Simulation summary

Fe6CoNi2Si3 (Imm2) by r²SCAN => unit cell volume (24 atoms) 265.1 Å³, volume per atom 11.05 Å³
Hg2SbCl (#160) by MACE-MPA-0 (machine-learned potential) => unit-cell volume (hexagonal axes, Z = 3) 426.8 Å³
Tl2SnCl4F2 (C2/m) by r2SCAN+rVV10 => unit cell volume (Z = 2) 436.3 Å³
Ru5NbSi4 (#123) by HSE06 => unit cell volume 128.2 Å³, number of atoms in the cell 10
GaAlPBi (#25) by PET-MAD-S 1.6 (machine-learned potential) => unit cell volume 103.0 Å³, number of atoms in the cell 4, volume per atom 25.75 Å³
Ca3C (#67) by HSE06 => cell volume 470.0 Å³, number of atoms in the cell 16, volume per atom 29.38 Å³
Pt6Se5STe6 (#157) by PBE+D3(BJ) => unit cell volume (18 atoms) 387.7 Å³, volume per atom 21.54 Å³
double perovskite MgLa2GeO6 by r²SCAN => cell volume (hexagonal axes) 351.9 Å³, number of atoms in the cell 30, volume per atom 11.73 Å³
Al3Ni2CoHf3 (#189) by r²SCAN => unit cell volume (9 atoms) 138.3 Å³, volume per atom 15.37 Å³
ScZnKSe3 (#63) by r2SCAN+rVV10 => volume of the unit cell (Z = 4) 595.9 Å³
Rh8Zn5B4 (Cmmm) by r²SCAN => volume of the unit cell 404.9 Å³, number of atoms in the cell 34
AlAuCa (#129) by HSE06 => conventional cell volume (Z = 2) 134.7 Å³
barium superoxide (Ba(O2)2) (#194) by r2SCAN+rVV10 => cell volume V (10 atoms) 142.9 Å³
Zn2LaBiO6 (R-3) by r²SCAN => conventional cell volume (hexagonal axes) 429.0 Å³, number of atoms in the cell 30, volume per atom 14.30 Å³
K2SiBrI5 (#107) by LDA => cell volume (Z = 2) 616.8 Å³, volume per atom 34.27 Å³
ZrPdSi (P-62m) by GGA-PBEsol => unit cell volume (Z = 3) 145.1 Å³
Fe2Ba2OS2F2 (#139) by PET-OMat-S (machine-learned potential) => unit-cell volume (18 atoms) 342.2 Å³
Cd4CsAs3 (#123) by r2SCAN+rVV10 => volume of the conventional unit cell 218.3 Å³, number of formula units Z 1
C8H6Cl4 (P-1) by r2SCAN+D4 => volume of the conventional unit cell (18 atoms) 240.6 Å³, volume per atom 13.37 Å³
Ta2Os4ZnSn (P4/mmm) by HSE06 => unit cell volume (Z = 1) 123.2 Å³, volume per atom 15.40 Å³
Hg4CsAs3 (#123) by PET-OMat-S (machine-learned potential) => unit cell volume (Z = 1) 236.0 Å³
PdSeI2 (#11) by r2SCAN+D3(BJ) => volume of the conventional unit cell 226.2 Å³, number of formula units Z 2
CaSn2Sb2 (P-3m1) by PET-OMAD-S (machine-learned potential) => cell volume (5 atoms) 152.8 Å³, volume per atom 30.55 Å³
Rb2PbSb2 (Ibam) by HISS => volume of the unit cell 902.4 Å³, number of atoms in the cell 20
Pd8AuBi2 (C2/m) by r2SCAN+rVV10 => conventional cell volume (22 atoms) 369.6 Å³
Al4FeHgSe8 (#216) by GGA-PBEsol => unit cell volume (Z = 4) 1218 Å³
Mg3HgB6O13 (Cmm2) by r²SCAN => unit cell volume 867.6 Å³, number of atoms in the cell 92
lanthanum oxide iodide (LaOI) (#129) by r2SCAN+rVV10 => volume of the conventional unit cell (6 atoms) 157.6 Å³
Co2YSiSb (#107) by mBEEF => volume of the conventional unit cell 165.8 Å³, number of atoms in the cell 10, volume per atom 16.58 Å³
NaGeSbTe3 (P3m1) by r²SCAN => cell volume 181.5 Å³, number of atoms in the cell 6
CaCdF4 (R-3m) by GGA-PBE => unit cell volume (hexagonal axes, 18 atoms) 250.3 Å³
Mg3Ga (#221) by PET-MAD-S 1.6 (machine-learned potential) => cell volume 80.06 Å³, number of atoms in the cell 4, volume per atom 20.02 Å³